HSE predicts that Cl on O's site next to N on O's site in β-Ga2O3 (C2/m) (remark: Cl_O–N_O(+4) may not be converged) has a net magnetic moment of the defect with charge +4 of 2 Bohr magnetons. HSE predicts that the arsenic–phosphorus complex (As_Si–P_C) in 4H-SiC (remark: As_Si–P_C(+2) can rearrange into a lower defect) has a net magnetic moment of the defect with charge +2 of 0 Bohr magnetons.